Computed values

Crystal	Symmetry	System	Functional	Remark	Result	experiment
AgGeSbO5	C2/c	Si_Sb defect	r2SCAN with HSE06 band edges	further charges may be stable	(0/1-) defect level above the top of the valence band 1.20 eV; (0/1-) defect level below the bottom of the conduction band 0.90 eV	-
Li2Si2O5	Pbcn	-	r2SCAN	-	hull distance 2 meV/atom; cohesion energy 5.80 eV atom⁻¹; ρ 2.51 g cm⁻³	Li2Si2O5 (phase not stated): density 2.45 g/cm³ (single crystal)
CaPtGeSi2	I4mm	on the lattice of CaNiGeSi2	PBEsol	-	D(E) averaged from about 0.2 eV below to about 0.2 eV above E_F 0.243 states/eV per atom	-
BiGaO3(001) deposited on rhombohedral Ga2O3(01-12)	-	-	r2SCAN+rVV10 with HSE06 band edges	-	VBO (BiGaO3 − Ga2O3) 2.54 eV; CBO (BiGaO3 − Ga2O3) 0.847 eV	-
Ba2ScZrSe6	Fm-3m	-	r2SCAN+rVV10	-	average Bader volume of Ba 29.4 Å3; average Bader volume of Sc 10.0 Å3; average Bader volume of Zr 12.6 Å3; average Bader volume of Se 33.8 Å3	-
CuPO2	I-42d	on the lattice of CuBO2	LDA	-	D(E) averaged from about 0.2 eV below to about 0.2 eV above E_F 0.362 states/eV per atom	-
Rb2Pt2Cd	R-3m	-	r2SCAN+rVV10	-	position of the reflectivity dip 390 nm; reflectivity at the dip 24 %	-
TlMnCr2O8	C2/m	-	r2SCAN+U	-	calculated E_g (direct) 1.49 eV; calculated fundamental gap including spin–orbit effects 1.35 eV	-
FeGa	R-3m	-	r2SCAN	-	formation energy from the elements -0.10 eV atom⁻¹	-
Hf2Mn	Cmcm	-	r2SCAN	-	principal component of the electric field gradient at the manganese site 1.31 ×10²¹ V/m²; electric field gradient asymmetry η at the manganese nucleus 0.72; magnitude of the Mn quadrupole coupling constant 10.5 MHz; highest NQR transition frequency for Mn 2.89 MHz	-
Ca3Au4Sn2	C2/m	-	r2SCAN	-	Ca 3d partial density of states at the Fermi level per eV per Ca atom 0.35; Au 5d partial density of states at the Fermi level per eV per Au atom 0.079; Sn 5s partial density of states at the Fermi level per eV per Sn atom 0.035; Sn 5p partial density of states at the Fermi level per eV per Sn atom 0.62	-
Ag12In3Bi	Im-3m	-	LDA	-	D(E) averaged from about 0.4 eV below to about 0.4 eV above E_F 0.312 states/eV per atom	-